- Mg2ZnMoN4 [I-42m]: r2SCAN shear modulus of elasticity 63.7 GPa, Young's modulus of elasticity 166 GPa, negative ratio of transverse to axial strain 0.30, ρ 4.40 g/cm^3, bulk modulus 140 GPa, elastic anisotropy index Aᵁ 0.66
- NiCoGeO<sub>4</sub> [Imma, orthorhombic]: r2SCAN+U and HSE06 vibrational frequency with the highest IR intensity 658 cm^-1, intensity of the strongest infrared line 670 km/mol, IR intensity summed over all modes 4086 km/mol, highest LO frequency of the IR-active modes 770 cm^-1
- BaSi<sub>2</sub>O<sub>2</sub>N<sub>2</sub> [Pbcn, orthorhombic], vacant O site: r2SCAN with HSE06 band edges (remark: further charges may be stable) E(2+/+) - E<sub>VBM</sub> 2.06 eV, E<sub>CBM</sub> - E(2+/+) 2.38 eV, E(+/0) - E<sub>VBM</sub> 2.45 eV, E<sub>CBM</sub> - E(+/0) 1.99 eV
- HfTiRuRh [P4mm]: r2SCAN plasma energy 4.86 eV, v<sub>F</sub>,rms 4.65 ×10⁵ m/s, resistivity–mean free path product (ρλ) 10.3 ×10⁻¹⁶ Ω m², smallest principal plasma frequency 4.37 eV, largest principal plasma frequency 5.08 eV, resistivity scaling figure of merit ρλ for the best axis 9.08 ×10⁻¹⁶ Ω m²
- PbCu3TeO7 [Pnma]: r2SCAN+U distance to the convex hull 4 meV per atom, ρ 7.18 g/cm^3, formation energy with SOC -1.022 eV/atom
- NaPt<sub>3</sub>O<sub>6</sub> [Cmmm, orthorhombic]: r2SCAN (remark: the magnetic order is undecided) maximum on-site magnetic moment 0.19 μ_B, μ_0M_s 0.06 T, spin polarization ratio at the Fermi energy (absolute value) 51 %, energy gain of the FM state over the most stable alternative spin configuration 0.0 meV per magnetic atom
- ZnIn<sub>2</sub>GeO<sub>6</sub> [P-3m1, trigonal]: rev-vdW-DF2 (remark: without LO-TO splitting) maximum zone-center phonon frequency (no LO-TO splitting) 641 cm^-1
- TaNbVRu [F-43m, cubic]: r2SCAN plasma energy 4.97 eV, v<sub>F</sub>,rms 5.64 ×10⁵ m/s, resistivity–mean free path product (ρλ) 11.9 ×10⁻¹⁶ Ω m², degree of transport spin polarisation -59 %